Simulation summary

1. Sb₂S₆O₂₁ (0 1 1) surface (space group P1̄), 2 O termination above O: r2SCAN+rVV10 filled surface-state position with respect to the VB maximum 0.53 eV, energy of the lowest unoccupied surface state below the CBM 0.34 eV, mean of the two principal surface stresses (tension positive) -0.1 N/m